Computed values

K2MgSiTe4 (I-4); r2SCAN; volume of the unit cell: 588.9 Å³; number of formula units Z: 2; volume per atom: 36.81 Å³
V3Zn2 (I4/mmm); r2SCAN; cell volume (10 atoms): 140.3 Å³; volume per atom: 14.03 Å³
O5TaV (I4mm); PET-OMAD-S (machine-learned potential); conventional cell volume (Z = 2): 237.3 Å³
Co2Ta (Fd-3m); r2SCAN (remark: doubtful); unit cell volume: 308.3 Å³; number of formula units Z: 8
Al2Nb (P6_422); MACE-MPA-0 (machine-learned potential); volume of the conventional unit cell: 153.0 Å³; number of atoms in the cell: 9
AlBr3 (P2_1/c); rev-vdW-DF2; unit cell volume (16 atoms): 518.4 Å³
Mg3ZnO4 (R-3m); rigid-ion Morse (force field); cell volume (hexagonal axes): 225.8 Å³; number of formula units Z: 3; volume per atom: 9.407 Å³
Ba2ZrPbO6 (P4/mmm); r2SCAN; unit cell volume: 152.8 Å³; number of atoms in the cell: 10
AlCrO3 (R32); r²SCAN+rVV10; conventional cell volume (hexagonal axes): 270.6 Å³; number of atoms in the cell: 30
BiTaZr2 (P4/mmm); r2SCAN; unit cell volume: 87.64 Å³; number of atoms in the cell: 4
Mo2NbTi (Fm-3m); optB88-vdW; unit-cell volume: 261.0 Å³; number of formula units Z: 4
GaPd2Sc (P4/mmm); PBEsol; conventional cell volume: 63.33 Å³; number of atoms in the cell: 4; volume per atom: 15.83 Å³
BaCu2Ga (R-3m); r2SCAN; unit cell volume (hexagonal axes, 12 atoms): 269.9 Å³; volume per atom: 22.49 Å³
C2TaTi (P-3m1); r2SCAN; unit-cell volume (12 atoms): 127.9 Å³
Au4Al (Cmmm); r2SCAN; unit-cell volume (Z = 2): 180.9 Å³; volume per atom: 18.09 Å³
NaNi6SiSr4Zn2 (P-3m1); r²SCAN+rVV10; unit cell volume (14 atoms): 320.9 Å³
C2HfO5 (I-4m2); r²SCAN+rVV10; cell volume (16 atoms): 179.2 Å³
CaI6RbSb (P312); SG4; cell volume V (9 atoms): 440.7 Å³; volume per atom: 48.97 Å³
BeSe2TeZn2 (P3m1); r²SCAN+D3(BJ); cell volume (Z = 1): 133.7 Å³; volume per atom: 22.29 Å³
GePdS6Sb2 (C2); r²SCAN+rVV10; cell volume V: 549.8 Å³; number of atoms in the cell: 20
YPtSn (P-6m2); r2SCAN; cell volume V (Z = 2): 132.9 Å³
PbBi2O6 (P-31m); PBEsol; cell volume (Z = 1): 144.0 Å³
Co2GaLiO4 (C2/m); r2SCAN; unit cell volume: 155.7 Å³; number of formula units Z: 2
N4Sn3 (I-43d); PBE+rVV10L; conventional cell volume: 418.6 Å³; number of formula units Z: 4